Formula, Symmetry, System, Method, Migration barrier for F by vacancies [eV]
rhombohedral yttrium oxyfluoride, No. 166, "ion: F, by: vacancy, directions: 1", "r²SCAN (on a learned potential's structures, which DFT didn't relax again where its forces were small, with any size correction from that potential's own relaxations)", 0.13